DFT results

Compound; Space group; System; Method; Remark; Result; observed
amorphous SiO2; -; Se on Si's site; HSE06; "this method missed its lab check; a learned potential made the glass; HSE06 spreads holes too much in silica; often inside a band"; 1σ site-to-site variation in the vertical trap level above EV, charge state change 0 to -1 0.29 eV; -
amorphous silicon calcium aluminum oxide (Si0.43Ca0.39Al0.18O1.52); -; -; r²SCAN; a learned potential made the glass; static dielectric constant 8.118; -
I41/a AgTcO4(001) on Fm-3m SrTe(100); -; -; r2SCAN+rVV10; -; "work of separation per unit area 0.633 J m-2; minimum distance across the interface d_min 2.55 Å; interface dipole barrier 0.837 eV"; -
TiZr7; Immm; -; MACE-MPA-0 (machine-learned potential); -; lowest zone-center optical phonon frequency (negative if imaginary) 45.10 1/cm; -
NpScK2S4; P2/m; -; r2SCAN+rVV10; -; "electron DOS effective mass 0.48 m_e; conduction band effective density of states Nc at 300 K 8.4e+18 per cm³; gap to the next-higher conduction band in the same spin channel 0.06 eV; ΔE from CBM to opposite-spin CBM 0.23 eV; effective mass (holes) 0.45 m_e; valence-band density-of-states effective mass 0.58 m_e"; -
Mn2As; P4/nmm; on the lattice of Mn2Sb; r²SCAN; -; "density of electronic states g(E) within roughly 0.2 eV on either side of the Fermi level 0.667 states/eV per atom; spin polarization near the Fermi level -46.69 %; largest on-site spin moment 4.306 μ_B"; unstrained Mn2As (Cu2Sb (C38) type, P4/nmm): ordered moment = 3.5 μB (for Mn, 298 K, B site, neutron diffraction)
ordered Mg0.25Cd0.75O; Pmmm; -; HSE06; -; calculated lowest direct bandgap 1.389 eV; -
Rb2UBr6; Fm-3m; -; r2SCAN+U; -; saturation magnetisation μ_0M_s 0.069 T; -
Hf4Zr3Ti; Pmm2; -; r²SCAN; -; ρλ along the worst axis 18.7 ×10⁻¹⁶ Ω m²; -
SnHf3O8; P2; missing tin atom; r2SCAN with HSE06 band edges; -; emission linewidth at 300 K for electron capture by the -3 charge state 0.67 eV; -
MgSn2O3; Pnma; Mg vacancy, in the growth that favours it most; r2SCAN with HSE06 band edges; -; E_form (EF at midgap) 1.29 eV; -
BaSrAg2P2; P-3m1; -; HSE06; -; calculated band-gap energy 0.73 eV; -
beta-Ga2Se3; -; -; r²SCAN; -; "E_hull 0.0 meV per atom; E_coh 3.36 eV/atom; crystallographic density Dx 4.95 g/cm^3"; Ga2Se3 (phase not stated): cohesive energy = 3.37 eV per atom (heats of formation)
α-AgSbS2; C2/c; electrons; r2SCAN + spin-orbit coupling; -; "max. power factor/τ (T = 300 K) 8.0 ×10¹⁰ W/(m K² s); max. power factor/τ (T = 600 K) 16 ×10¹⁰ W/(m K² s); max. power factor/τ (T = 900 K) 23 ×10¹⁰ W/(m K² s)"; -
NbSb2; C2/m; (010) surface; r²SCAN; -; molecular H2 adsorption energy (DFT, r2SCAN) -0.47 eV; -
rock-salt CaS; Fm-3m; electron transport; HSE06 + spin-orbit coupling; -; "Seebeck coefficient (1e+18 cm⁻³ doping, 600 K) -586 μV K⁻¹; Seebeck coefficient (1e+19 cm⁻³ doping, 600 K) -388 μV K⁻¹; Seebeck coefficient (1e+20 cm⁻³ doping, 600 K) -199 μV K⁻¹; Seebeck coefficient (1e+21 cm⁻³ doping, 600 K) -62 μV K⁻¹"; -
single-layer Bi2Se3 on a W(111) electrode; -; -; r2SCAN+rVV10; the sheet didn't stay whole; "work of adhesion W_adh for rigid separation 4.62 J m-2; interfacial spacing 1.69 Å; contact work function 4.27 eV; shift of the vacuum level caused by the 2D overlayer 0.767 eV"; -
epsilon-InSe; P-6m2; (0001) surface, ending in Se over In; r2SCAN+rVV10; -; "average surface energy 0.13 J m-2; cleavage energy per unit area 16.0 meV/Å²; azimuthally averaged mean surface stress (tensile > 0) 0.1 N/m"; -
amorphous Ta-W-O (cation ratio Ta:W = 84:16); -; -; r2SCAN+rVV10; a learned potential made the glass; "dens. 6.882 g/cm^3; elastic modulus (E) 74.298 GPa; mean cation coordination number 5.503; average bond length 1.935 Å; formation energy -2.873 eV/atom"; -
ordered Cs0.5Na0.5Sr3Nb8O16; Pm; -; r2SCANh; -; cell volume per atom 13.8 Å³ per atom; -
InBiF8; Cmmm; -; HSE06+D3; -; E_form -2.07 eV/atom; -
Mo2Al3; P4/m; -; HSE06; -; E_form -0.20 eV/atom; -
Ga2AlCo3Mn3Ta3; Imm2; -; r²SCAN; -; "crystallographic density Dx 11.36 g/cm^3; avg. NN distance rNN 2.546 Å; lattice constant a 4.168 Å; b lattice parameter 12.51 Å; c lattice constant 5.896 Å; mean bond length at the Ga site for 8-fold coordination 2.557 Å"; -
AgCrZrS4; Imma; at 300 K; r²SCAN; -; "cubic force at classical thermal amplitudes (% of harmonic) 19; 4ph percentage of the scattering rate of heat-carrying modes 11; percentage of κ_lat carried by phonon coherences 9"; -